First-principles data

Ca2GeSi2 (space group C2/m) was studied in r2SCAN, where its reflectance at a wavelength of 450 nm equals 42 %, its reflectance at a wavelength of 550 nm equals 39 %, its reflectance at a wavelength of 633 nm equals 42 % and its reflectance at a wavelength of 650 nm equals 43 %. BaGaSn (space group P63/mmc) was studied in r2SCAN, where its reflectance at a wavelength of 450 nm equals 45 %, its reflectance at a wavelength of 550 nm equals 42 %, its reflectance at a wavelength of 633 nm equals 43 % and its reflectance at a wavelength of 650 nm equals 42 %. Within r2SCAN, lanthanum dialuminide (LaAl2) (space group Imma, orthorhombic) is found to have a reflectance at a wavelength of 450 nm of 58 %, a reflectance at a wavelength of 550 nm of 58 %, a reflectance at a wavelength of 633 nm of 56 % and a reflectance at a wavelength of 650 nm of 55 %. Within r2SCAN, Chevrel-phase DyMo6Se8 is found to have a reflectance at a wavelength of 450 nm of 43 %, a reflectance at a wavelength of 550 nm of 44 %, a reflectance at a wavelength of 633 nm of 44 % and a reflectance at a wavelength of 650 nm of 44 %. Sr3Mg4Ge4 (space group Immm, orthorhombic) was studied in r2SCAN, where its reflectance at a wavelength of 450 nm equals 61 %, its reflectance at a wavelength of 550 nm equals 51 %, its reflectance at a wavelength of 633 nm equals 49 % and its reflectance at a wavelength of 650 nm equals 49 %. Pt2NiGe (space group Fmmm) was studied in r2SCAN, where its reflectance at a wavelength of 450 nm equals 58 %, its reflectance at a wavelength of 550 nm equals 60 %, its reflectance at a wavelength of 633 nm equals 60 % and its reflectance at a wavelength of 650 nm equals 61 %. Within r2SCAN, HfPdIn (space group P-62c, hexagonal) is found to have a reflectance at a wavelength of 450 nm of 49 %, a reflectance at a wavelength of 550 nm of 57 %, a reflectance at a wavelength of 633 nm of 53 % and a reflectance at a wavelength of 650 nm of 53 %. Within r2SCAN, YScAu4Zn2 (space group R-3m, rhombohedral) is found to have a reflectance at a wavelength of 450 nm of 51 %, a reflectance at a wavelength of 550 nm of 57 %, a reflectance at a wavelength of 633 nm of 67 % and a reflectance at a wavelength of 650 nm of 69 %. Y3PdCu2Al3 (space group P-62m, hexagonal) was studied in r2SCAN, where its reflectance at a wavelength of 450 nm equals 47 %, its reflectance at a wavelength of 550 nm equals 47 %, its reflectance at a wavelength of 633 nm equals 50 % and its reflectance at a wavelength of 650 nm equals 51 %. Within r2SCAN, Mg6Ni16Si7 (space group Fm-3m, cubic) is found to have a reflectance at a wavelength of 450 nm of 50 %, a reflectance at a wavelength of 550 nm of 59 %, a reflectance at a wavelength of 633 nm of 64 % and a reflectance at a wavelength of 650 nm of 65 %. Ti2NbFe3 (space group P4/mmm, tetragonal) was studied in r2SCAN, where its reflectance at a wavelength of 450 nm equals 49 %, its reflectance at a wavelength of 550 nm equals 50 %, its reflectance at a wavelength of 633 nm equals 52 % and its reflectance at a wavelength of 650 nm equals 53 %. ErIr3B2 (space group P6/mmm, hexagonal) was studied in r2SCAN, where its reflectance at a wavelength of 450 nm equals 46 %, its reflectance at a wavelength of 550 nm equals 57 %, its reflectance at a wavelength of 633 nm equals 54 % and its reflectance at a wavelength of 650 nm equals 52 %. Ba2Au17 (space group R-3m, rhombohedral) was studied in r2SCAN, where its reflectance at a wavelength of 450 nm equals 44 %, its reflectance at a wavelength of 550 nm equals 59 %, its reflectance at a wavelength of 633 nm equals 70 % and its reflectance at a wavelength of 650 nm equals 71 %. Within r2SCAN, La2IrPdAs2O2 (space group P-4m2, tetragonal) is found to have a reflectance at a wavelength of 450 nm of 34 %, a reflectance at a wavelength of 550 nm of 32 %, a reflectance at a wavelength of 633 nm of 22 % and a reflectance at a wavelength of 650 nm of 19 %. HfTaC2 (space group P4/mmm, tetragonal) was studied in r2SCAN, where its reflectance at a wavelength of 450 nm equals 31 %, its reflectance at a wavelength of 550 nm equals 26 %, its reflectance at a wavelength of 633 nm equals 30 % and its reflectance at a wavelength of 650 nm equals 34 %. LaMgNi2Ge2 (space group P-3m1, trigonal) was studied in r2SCAN, where its reflectance at a wavelength of 450 nm equals 41 %, its reflectance at a wavelength of 550 nm equals 40 %, its reflectance at a wavelength of 633 nm equals 41 % and its reflectance at a wavelength of 650 nm equals 43 %.